Crystal	Space group	Theory	Shortest P nearest-neighbour distance [Å]	Longest P bond length in the first coordination shell [Å]
Sr3Hg2P4	C2/m	r2SCAN	2.228	3.179